DFT results

| Crystal | Space group | Theory | Remark | Result |
|---|---|---|---|---|
| orthorhombic BaSrSb2O7 | Amm2, no. 38 | DFT (r2SCAN) | - | unit cell volume 639.6 Å³; number of atoms in the cell 44 |
| tetragonal LaCuOS | P4/nmm, no. 129 | DFT (r2SCAN) | - | unit cell volume 135.2 Å³; number of formula units Z 2; volume per atom 16.90 Å³ |
| tetragonal Zr2WMo intermetallic | P4mm, no. 99 | DFT (PBEsol) | - | unit cell volume (4 atoms) 73.72 Å³; volume per atom 18.43 Å³ |
| K2HgBr4 | C2/m | DFT (PBEsol) | - | unit-cell volume (14 atoms) 462.8 Å³ |
| monoclinic cobalt silicide (Co3Si4) | C2/m, no. 12 | DFT (r2SCAN) | - | unit cell volume (14 atoms) 173.2 Å³; volume per atom 12.37 Å³ |
| tetragonal TiSn4Ge3O12 | I-42d, no. 122 | DFT (r2SCAN) | - | cell volume V (Z = 4) 1303 Å³ |
| orthorhombic barium mercury arsenide (Ba2HgAs2) | Cmc2_1, no. 36 | r2SCAN+rVV10 | - | cell volume V (Z = 4) 643.6 Å³ |
| MgO | R-3m | PET-MAD-S 1.6 (machine-learned potential) | - | unit-cell volume (hexagonal axes) 449.4 Å³; number of formula units Z 24; volume per atom 9.362 Å³ |
| SrCaPt3Zn | R3m | TM | doubtful: the cell isn't fully relaxed | unit cell volume (hexagonal axes) 339.1 Å³; number of formula units Z 3 |
| orthorhombic strontium ruthenium oxide (SrRuO3) | Imma, no. 74 | DFT (PBE) | - | unit cell volume (20 atoms) 249.0 Å³; volume per atom 12.45 Å³ |
| rhombohedral MgAu4Al3 intermetallic | R3, no. 146 | DFT (r2SCAN) | - | unit cell volume (hexagonal axes, 24 atoms) 400.8 Å³ |
| orthorhombic HfAuAl intermetallic | Pnma, no. 62 | DFT (r2SCAN) | - | conventional cell volume 215.6 Å³; number of atoms in the cell 12 |